Simulation summary

Q: What does r2SCAN+rVV10 give for HfPt2Se3Te3 [P3m1]?
A: The unit-cell volume is 221.6 Å³, the number of atoms in the cell is 9 and the volume per atom is 24.63 Å³.

Q: What does r2SCANh give for Ra2MgS3 [Pnma]?
A: The unit-cell volume is 712.6 Å³ and the number of formula units Z is 4.

Task: estimate the DFT-PBE result for W2IrC [P-6m2].
Answer: unit-cell volume 51.80 Å³ and number of atoms in the cell 4

Task: estimate the SevenNet-l3i5 (machine-learned potential) result for La2NOCl [P3m1].
Answer: unit-cell volume 108.1 Å³, number of formula units Z 1 and volume per atom 21.61 Å³

Q: What does rVV10 give for LaHCl2 [P6_3/mmc]?
A: The unit-cell volume is 181.8 Å³ and the number of formula units Z is 2.

Q: What does DFT-r2SCAN give for RbK3BH4 [P-4m2]?
A: The unit-cell volume (18 atoms) is 628.2 Å³.

Q: What does DFT-PBE give for GeSiO4 [Fmmm]?
A: The unit-cell volume is 966.5 Å³ and the number of formula units Z is 8.

Q: What does DFT-PBEsol give for Ta3NbC4 [Pmmm]?
A: The unit-cell volume (8 atoms) is 87.22 Å³.

Q: What does MS0 give for ScC2 [P6/mmm]?
A: The unit-cell volume (Z = 1) is 25.44 Å³.

Task: estimate the revTPSS result for cubic lead titanate [Pm-3m].
Answer: unit-cell volume 61.04 Å³ and number of formula units Z 1

Q: What does optPBE-vdW give for HfTiZr2N [Pmmm]?
A: The unit-cell volume is 88.07 Å³ and the number of formula units Z is 1.

Q: What does DFT-r2SCAN give for PtSiP [Pbca]?
A: The unit-cell volume (24 atoms) is 383.3 Å³.

Q: What does DFT-r2SCAN give for CaYAuSn [F-43m]?
A: The unit-cell volume (Z = 4) is 405.9 Å³.

Q: What does SevenNet-l3i5 (machine-learned potential) give for BaCdBiCl [P4/nmm]?
A: The unit-cell volume (Z = 2) is 255.5 Å³.

Q: What does rVV10 give for CrNbS4 [P-6m2] (remark: doubtful)?
A: The unit-cell volume is 110.2 Å³ and the number of atoms in the cell is 6.

Q: What does AM05 give for IrNiSi4 [P4/mmm]?
A: The unit-cell volume is 84.15 Å³ and the number of formula units Z is 1.

Task: estimate the r2SCAN+rVV10 result for Li4CdSb2 [Pmn21].
Answer: unit-cell volume (14 atoms) 285.3 Å³ and volume per atom 20.38 Å³

Q: What does optB88-vdW give for Ba2SrCa [Cmm2]?
A: The unit-cell volume is 416.5 Å³ and the number of atoms in the cell is 8.

Task: estimate the DFT-r2SCAN result for HfAlC [Pmma].
Answer: unit-cell volume 574.1 Å³ and number of formula units Z 14

Q: What does HISS give for LaSc2ZnN [P4/mmm]?
A: The unit-cell volume (Z = 1) is 101.1 Å³ and the volume per atom is 20.22 Å³.

Q: What does r2SCAN+rVV10 give for Ba4Fe2S4I5 [I4/m]?
A: The unit-cell volume (30 atoms) is 973.2 Å³.

Q: What does PET-OMat-S+D3(BJ) (machine-learned potential) give for C6Cl2N2S4 [P2_1/c]?
A: The unit-cell volume is 463.3 Å³ and the number of formula units Z is 2.

Q: What does r2SCAN-L give for Ta2Nb2GeSi [P4mm]?
A: The unit-cell volume is 100.8 Å³, the number of formula units Z is 1 and the volume per atom is 16.80 Å³.

Q: What does PET-MAD-S 1.6 (machine-learned potential) give for Hf3TiMo2N6 [P-62m]?
A: The unit-cell volume (12 atoms) is 126.3 Å³ and the volume per atom is 10.52 Å³.